Computed values

Calculations on orthorhombic cesium magnesium zinc arsenide (CsMg3ZnAs3) (No. 25) with r2SCAN+rVV10 yield an average net Bader charge per Cs atom of 0.77 e, an average net Bader charge per Mg atom of 1.59 e, an average net Bader charge per Zn atom of 0.41 e and an average net Bader charge per As atom of -1.99 e. Calculations on orthorhombic Y-W-Fe compound YWFe11 (No. 44) with r²SCAN yield a net spin moment of 2.0 μB/atom.